MgZnZr<sub>6</sub>O<sub>2</sub> in Fm-3m / HSE12 / cell volume 703.3 Å³ / number of formula units Z 4
Ba<sub>5</sub>La<sub>3</sub>Te<sub>8</sub> in R-3m / r²SCAN+rVV10 / cell volume (hexagonal axes) 1864 Å³ / number of formula units Z 3
Na<sub>2</sub>Ge<sub>3</sub>O<sub>6</sub> in R-3 / DFT (r2SCAN) / cell volume (hexagonal axes) 389.1 Å³ / number of atoms in the cell 33
TaCo<sub>2</sub> in Fd-3m / SevenNet-l3i5 (machine-learned potential) / cell volume (Z = 8) 304.2 Å³ / volume per atom 12.67 Å³
Na<sub>2</sub>CrP<sub>2</sub>O<sub>8</sub> in Pba2 / PBE+U / cell volume (26 atoms) 357.0 Å³
La2Co3 in Cmce / PET-OMat-S (machine-learned potential) / cell volume (20 atoms) 381.1 Å³ / volume per atom 19.05 Å³
Fe<sub>4</sub>Si<sub>3</sub>Ge<sub>5</sub> in C2 / PET-OMat-S (machine-learned potential) / cell volume (24 atoms) 388.5 Å³
Ca4RhAg3 in R-3m / hybrid DFT (HSE06) / cell volume (hexagonal axes) 585.3 Å³ / number of formula units Z 3